Formula & Space group & Theory & Directionally averaged linear coefficient of thermal expansion (CTE) at 300 K [ppm/°C] & Mean Gruneisen parameter ⟨γ⟩ (300 K) & Cp at 300 K [J/(mol K)] & Absolute entropy at 298.15 K [J/(mol K)] \\
\hline
NaLiS & F-43m & PET-OMAD-S (machine-learned potential) & 33.30 & 1.985 & 72.30 & 85.86 \\